DFT results

cubic GaAl3Sb4 (space group P-43m, No. 215); r²SCAN and r²SCAN+rVV10 (remark: signs depend on the cell's orientation); ions' part of the Pockels coefficient (r41): 0.70 pm/V
monoclinic Ca5NbN5 (space group Cm, No. 8); DFT (r2SCAN) (remark: signs depend on the cell's orientation); ions' part of the Pockels coefficient (r33): 2.71 pm/V; ions' part of the Pockels coefficient (r53): 0.39 pm/V; ions' part of the Pockels coefficient (r13): -0.56 pm/V; ions' part of the Pockels coefficient (r31): -0.02 pm/V; ions' part of the Pockels coefficient (r51): 0.03 pm/V; ions' part of the Pockels coefficient (r11): 0.37 pm/V